Calculated properties

L21 Cu2ZrAl; DFT-r2SCAN; square root of the mean-square Fermi velocity: 0.75 ×10⁶ m/s; electron–phonon coupling-weighted log-average phonon energy ħω_log: 13 meV; ħω̄_2: 17 meV; λ⟨ω²⟩: 110 meV²; phonon energy ħω where cumulative λ(ω) reaches λ/2: 11 meV; maximum phonon energy: 36 meV